{"compound": "TmRh3C", "space_group": "Pm-3m", "method": "r2SCAN meta-GGA", "heat capacity C_v at 50 K [J/(mol K)]": 37.5, "heat capacity C_v at 100 K [J/(mol K)]": 76.0, "heat capacity C_v at 200 K [J/(mol K)]": 102.0, "heat capacity C_v at 298 K [J/(mol K)]": 112.0, "heat capacity C_v at 600 K [J/(mol K)]": 121.0, "heat capacity C_v at 1000 K [J/(mol K)]": 123.5}
{"compound": "In2IrO6", "space_group": "P42/mnm", "method": "r2SCAN meta-GGA", "heat capacity C_v at 50 K [J/(mol K)]": 28.8, "heat capacity C_v at 100 K [J/(mol K)]": 72.9, "heat capacity C_v at 200 K [J/(mol K)]": 135.9, "heat capacity C_v at 298 K [J/(mol K)]": 171.0, "heat capacity C_v at 600 K [J/(mol K)]": 207.9, "heat capacity C_v at 1000 K [J/(mol K)]": 217.8}
{"compound": "K2MnNb6Cl18", "space_group": "R-3", "method": "r2SCAN+U", "heat capacity C_v at 50 K [J/(mol K)]": 176, "heat capacity C_v at 100 K [J/(mol K)]": 389, "heat capacity C_v at 200 K [J/(mol K)]": 567, "heat capacity C_v at 298 K [J/(mol K)]": 621, "heat capacity C_v at 600 K [J/(mol K)]": 659, "heat capacity C_v at 1000 K [J/(mol K)]": 670}
{"compound": "Tm2V2O7", "space_group": "Fd-3m", "method": "r2SCAN+U", "heat capacity C_v at 50 K [J/(mol K)]": 42, "heat capacity C_v at 100 K [J/(mol K)]": 94, "heat capacity C_v at 200 K [J/(mol K)]": 173, "heat capacity C_v at 298 K [J/(mol K)]": 214, "heat capacity C_v at 600 K [J/(mol K)]": 256, "heat capacity C_v at 1000 K [J/(mol K)]": 267}